First-principles data

Task: estimate the r2SCAN+rVV10 result for ZnMnTeSe (space group R3m).
Answer: average Zn vibrational frequency ω$_{av}$ 145 1/cm, average Mn vibrational frequency ω$_{av}$ 157 1/cm, average Te vibrational frequency ω$_{av}$ 114 1/cm and average Se vibrational frequency ω$_{av}$ 142 1/cm

Q: What does DFT-r2SCAN give for melilite-type ZnBa$_{2}$Ge$_{2}$O$_{7}$?
A: The average Ba vibrational frequency ω$_{av}$ is 100 1/cm, the average Zn vibrational frequency ω$_{av}$ is 186 1/cm, the average Ge vibrational frequency ω$_{av}$ is 294 1/cm and the average O vibrational frequency ω$_{av}$ is 429 1/cm.

Task: estimate the r2SCAN+U result for MnCs$_{2}$P$_{2}$O$_{7}$ (space group #62).
Answer: average Cs vibrational frequency ω$_{av}$ 61 1/cm, average Mn vibrational frequency ω$_{av}$ 197 1/cm, average P vibrational frequency ω$_{av}$ 632 1/cm and average O vibrational frequency ω$_{av}$ 488 1/cm

Q: What does DFT-r2SCAN give for niobium dioxide (space group #88)?
A: The average Nb vibrational frequency ω$_{av}$ is 239 1/cm and the average O vibrational frequency ω$_{av}$ is 429 1/cm.

Q: What does DFT-r2SCAN give for Rb2CeO3 (space group C2/m)?
A: The average Rb vibrational frequency ω$_{av}$ is 91 1/cm, the average Ce vibrational frequency ω$_{av}$ is 155 1/cm and the average O vibrational frequency ω$_{av}$ is 304 1/cm.

Q: What does DFT-r2SCAN give for VAg$_{2}$BaSeS$_{3}$ (space group #1)?
A: The average Ag vibrational frequency ω$_{av}$ is 73 1/cm, the average Ba vibrational frequency ω$_{av}$ is 74 1/cm, the average V vibrational frequency ω$_{av}$ is 252 1/cm, the average Se vibrational frequency ω$_{av}$ is 128 1/cm and the average S vibrational frequency ω$_{av}$ is 213 1/cm.

Q: What does DFT-r2SCAN give for HfLa$_{2}$O$_{5}$ (space group #63)?
A: The average La vibrational frequency ω$_{av}$ is 149 1/cm, the average Hf vibrational frequency ω$_{av}$ is 152 1/cm and the average O vibrational frequency ω$_{av}$ is 377 1/cm.

Q: What does DFT-r2SCAN give for NH$_{4}$ZnBP$_{2}$O$_{8}$ (space group #2)?
A: The average N vibrational frequency ω$_{av}$ is 613 1/cm, the average H vibrational frequency ω$_{av}$ is 1742 1/cm, the average Zn vibrational frequency ω$_{av}$ is 189 1/cm, the average B vibrational frequency ω$_{av}$ is 834 1/cm, the average P vibrational frequency ω$_{av}$ is 650 1/cm and the average O vibrational frequency ω$_{av}$ is 547 1/cm.

Task: estimate the r2SCAN+rVV10 result for C$_{12}$H$_{16}$AgBF$_{4}$N$_{4}$O$_{2}$ (space group #81).
Answer: average Ag vibrational frequency ω$_{av}$ 69 1/cm, average B vibrational frequency ω$_{av}$ 904 1/cm, average C vibrational frequency ω$_{av}$ 810 1/cm, average O vibrational frequency ω$_{av}$ 532 1/cm, average N vibrational frequency ω$_{av}$ 532 1/cm and average H vibrational frequency ω$_{av}$ 1689 1/cm

Task: estimate the DFT-r2SCAN result for CoZnSr$_{2}$O$_{2}$Se$_{2}$ (space group #156).
Answer: average Sr vibrational frequency ω$_{av}$ 130 1/cm, average Zn vibrational frequency ω$_{av}$ 153 1/cm, average Co vibrational frequency ω$_{av}$ 185 1/cm, average O vibrational frequency ω$_{av}$ 381 1/cm and average Se vibrational frequency ω$_{av}$ 143 1/cm

Q: What does DFT-r2SCAN give for Zn(OH)2 (space group P212121)?
A: The average Zn vibrational frequency ω$_{av}$ is 178 1/cm, the average O vibrational frequency ω$_{av}$ is 428 1/cm and the average H vibrational frequency ω$_{av}$ is 1700 1/cm.

Q: What does r2SCAN+U give for NiFeGaO4 (space group Imma)?
A: The average Ni vibrational frequency ω$_{av}$ is 248 1/cm, the average Fe vibrational frequency ω$_{av}$ is 271 1/cm, the average Ga vibrational frequency ω$_{av}$ is 233 1/cm and the average O vibrational frequency ω$_{av}$ is 462 1/cm.

Q: What does DFT-r2SCAN give for copper tungstate (space group #2)?
A: The average Cu vibrational frequency ω$_{av}$ is 208 1/cm, the average W vibrational frequency ω$_{av}$ is 196 1/cm and the average O vibrational frequency ω$_{av}$ is 476 1/cm.

Task: estimate the DFT-r2SCAN result for dysprosium aluminum borate (space group #155).
Answer: average Dy vibrational frequency ω$_{av}$ 124 1/cm, average Al vibrational frequency ω$_{av}$ 421 1/cm, average B vibrational frequency ω$_{av}$ 919 1/cm and average O vibrational frequency ω$_{av}$ 554 1/cm

Q: What does r2SCAN+rVV10 give for magnesium bromide (space group #164)?
A: The average Mg vibrational frequency ω$_{av}$ is 224 1/cm and the average Br vibrational frequency ω$_{av}$ is 112 1/cm.

Task: estimate the DFT-r2SCAN result for Cu$_{2}$Mg$_{2}$Ba$_{3}$P$_{4}$ (space group #164).
Answer: average Ba vibrational frequency ω$_{av}$ 89 1/cm, average Mg vibrational frequency ω$_{av}$ 250 1/cm, average Cu vibrational frequency ω$_{av}$ 115 1/cm and average P vibrational frequency ω$_{av}$ 226 1/cm

Q: What does r2SCAN+rVV10 give for ZnTmCsSe$_{3}$ (space group #63)?
A: The average Cs vibrational frequency ω$_{av}$ is 59 1/cm, the average Tm vibrational frequency ω$_{av}$ is 100 1/cm, the average Zn vibrational frequency ω$_{av}$ is 145 1/cm and the average Se vibrational frequency ω$_{av}$ is 142 1/cm.

Task: estimate the DFT-r2SCAN result for ordered MgSn$_{0.5}$Ge$_{0.5}$P$_{2}$ (space group #82).
Answer: average Mg vibrational frequency ω$_{av}$ 247 1/cm, average Sn vibrational frequency ω$_{av}$ 136 1/cm, average Ge vibrational frequency ω$_{av}$ 191 1/cm and average P vibrational frequency ω$_{av}$ 281 1/cm

Q: What does r2SCAN+U give for epsilon-ferric oxide?
A: The average Fe vibrational frequency ω$_{av}$ is 252 1/cm and the average O vibrational frequency ω$_{av}$ is 436 1/cm.

Task: estimate the DFT-r2SCAN result for TlCuHfS3 (space group Cmcm).
Answer: average Tl vibrational frequency ω$_{av}$ 38 1/cm, average Cu vibrational frequency ω$_{av}$ 127 1/cm, average Hf vibrational frequency ω$_{av}$ 104 1/cm and average S vibrational frequency ω$_{av}$ 248 1/cm

Q: What does DFT-r2SCAN give for InBiCa$_{2}$O$_{6}$ (space group #148)?
A: The average Ca vibrational frequency ω$_{av}$ is 200 1/cm, the average Bi vibrational frequency ω$_{av}$ is 163 1/cm, the average In vibrational frequency ω$_{av}$ is 175 1/cm and the average O vibrational frequency ω$_{av}$ is 380 1/cm.

Task: estimate the DFT-r2SCAN result for dimolybdenum carbide (space group #164).
Answer: average Mo vibrational frequency ω$_{av}$ 196 1/cm and average C vibrational frequency ω$_{av}$ 587 1/cm

Task: estimate the r2SCAN+U result for chrysoberyl-type beryllium chromite.
Answer: average Be vibrational frequency ω$_{av}$ 670 1/cm, average Cr vibrational frequency ω$_{av}$ 324 1/cm and average O vibrational frequency ω$_{av}$ 520 1/cm

Q: What does DFT-r2SCAN give for RhInCa$_{2}$O$_{6}$ (space group #14)?
A: The average phonon frequency ⟨ω⟩ is 323 1/cm, the Debye characteristic temperature from the first moment of the phonon spectrum is 620 K, the largest frequency gap in the phonon band structure is 27 1/cm, the vibrational zero-point energy is 60.1 meV atom⁻¹ and the specific heat at constant volume at 298 K is 0.507 J/g·K.

Q: What does r2SCAN+rVV10 give for Pd(SO4)2 (space group C2/m)?
A: The average Pd vibrational frequency ω$_{av}$ is 249 1/cm, the average S vibrational frequency ω$_{av}$ is 635 1/cm and the average O vibrational frequency ω$_{av}$ is 517 1/cm.

Q: What does DFT-r2SCAN give for yttrium oxyselenide (space group #164)?
A: The average Y vibrational frequency ω$_{av}$ is 183 1/cm, the average O vibrational frequency ω$_{av}$ is 400 1/cm and the average Se vibrational frequency ω$_{av}$ is 152 1/cm.

Q: What does r2SCAN+rVV10 give for ordered Mg$_{0.5}$Hg$_{0.5}$Se$_{0.5}$S$_{0.5}$ (space group #160)?
A: The average Mg vibrational frequency ω$_{av}$ is 241 1/cm, the average Hg vibrational frequency ω$_{av}$ is 60 1/cm, the average Se vibrational frequency ω$_{av}$ is 148 1/cm and the average S vibrational frequency ω$_{av}$ is 226 1/cm.

Q: What does DFT-r2SCAN give for Rb$_{2}$MoO$_{6}$Se (space group #62)?
A: The average Rb vibrational frequency ω$_{av}$ is 80 1/cm, the average Mo vibrational frequency ω$_{av}$ is 278 1/cm, the average Se vibrational frequency ω$_{av}$ is 241 1/cm and the average O vibrational frequency ω$_{av}$ is 422 1/cm.

Q: What does DFT-r2SCAN give for SnGe3O8 (space group Immm)?
A: The average Sn vibrational frequency ω$_{av}$ is 231 1/cm, the average Ge vibrational frequency ω$_{av}$ is 274 1/cm and the average O vibrational frequency ω$_{av}$ is 514 1/cm.

Task: estimate the r2SCAN+U result for TlCrP2O7 (space group P21/c).
Answer: average Tl vibrational frequency ω$_{av}$ 49 1/cm, average Cr vibrational frequency ω$_{av}$ 317 1/cm, average P vibrational frequency ω$_{av}$ 642 1/cm and average O vibrational frequency ω$_{av}$ 522 1/cm